First-principles data

Compound	Space group	Method	Result
Ta6VAl	#200	DFT-r2SCAN	unit-cell volume 138.2 Å³; number of formula units Z 1
Cd2ZnSe3	Cmc21	DFT-HSE06	conventional cell volume 645.6 Å³; number of atoms in the cell 24
rock-salt PbSe	Fm-3m	DFT-HSE06	cell volume 235.0 Å³; number of atoms in the cell 8
BaCdSb2	#44	HSE06+D3	cell volume 480.5 Å³; number of formula units Z 4